DFT results

Crystal; Space group; Case; Method; Remark; Maximum PF/τ at 300 K [×10¹⁰ W/(m K² s)]; Maximum PF/τ at 600 K [×10¹⁰ W/(m K² s)]; Maximum PF/τ at 900 K [×10¹⁰ W/(m K² s)]
marcasite-type RuSb2; Pnnm; holes; r²SCAN+SOC; The undoped crystal's own electrons and holes change the coefficient by 10 μV/K or more up to 10¹⁸ per cm³ at 300 K, up to 10²⁰ at 600 K and up to 10²⁰ at 900 K, and the second set's often at heavier doping and lower temperature too. Those values hang on the gap, and on giving electrons and holes the same relaxation time. HSE06 gives these bands a gap of 0.52 eV; 24; 74; 110
LaSnSbO6; P312; holes; r²SCAN+SOC; -; 25; 28; 26